Calculated properties

| Formula | Symmetry | Method | Formation energy [eV per atom] | expt. |
|---|---|---|---|---|
| monoclinic aluminum telluride | Cc, #9 | DFT (LDA) | -0.40 | Al2Te3 (phase not stated): formation enthalpy = -78 kcal/mol, or -0.676 eV/atom (298 K, combustion microbomb calorimetry) |
| rhombohedral Cu5Mg | R32, #155 | r2SCAN+SOC | 0.00 | - |